AgPd4Ca5 (P4/mmm, #123); r2SCAN meta-GGA; cell volume: 222.0 Å³; number of formula units Z: 1; volume per atom: 22.20 Å³
VNbN2 (Fdd2, #43); DFT (PBEsol); cell volume (Z = 16): 612.6 Å³